We ran DFT (r2SCAN) on zinc silicate (Zn2SiO4) (No. 122) and found that its conventional cell volume is 317.5 Å³ and its number of formula units Z is 4.
We ran DFT-PBEsol on Li2TiGeO5 (P4/nmm) and found that its cell volume (Z = 2) is 193.0 Å³.